Q: What does PBEsol+DMFT give for dipalladium silicide (Pd2Si) (space group R$\bar{3}$m)?
A: The electronic heat capacity coefficient γ is 1.518 mJ/(mol K²).
When Pd2Si (P-62m) is measured, the Sommerfeld coefficient is 1.659 mJ/(mol K²) (low-temperature specific heat).

Task: estimate the PBEsol+DMFT result for La$_2$TiZnAs$_2$O$_2$ (space group P$\bar{4}$m2) (+1.5% uniaxial strain along [100]).
Answer: electronic heat capacity coefficient γ 13.640 mJ/(mol K²)

Q: What does PBEsol+DMFT give for TaMn2Ga (space group P4/mmm) (+3.6% biaxial strain in the (001) plane, other dimensions held)?
A: The electronic heat capacity coefficient γ is 47.88 mJ/(mol K²).

Q: What does PBEsol+DMFT give for Ti$_4$RhAu (space group P4/mmm)?
A: The electronic heat capacity coefficient γ is 9.000 mJ/(mol K²).

Task: estimate the PBEsol+DMFT result for YCu$_2$O$_4$ (space group I4$_1$/a) (+3% biaxial strain in the (001) plane).
Answer: electronic heat capacity coefficient γ 18.088 mJ/(mol K²)

Q: What does PBEsol+DMFT give for SbRh$_3$ (space group Pm$\bar{3}$m)?
A: The electronic heat capacity coefficient γ is 4.460 mJ/(mol K²).

Task: estimate the PBEsol+DMFT result for NbPd$_2$ (space group Immm) (+1% uniaxial strain along [100]).
Answer: electronic heat capacity coefficient γ 4.422 mJ/(mol K²)

Q: What does PBEsol+DMFT give for La2Co2AlSi (space group P4mm)?
A: The electronic heat capacity coefficient γ is 11.718 mJ/(mol K²).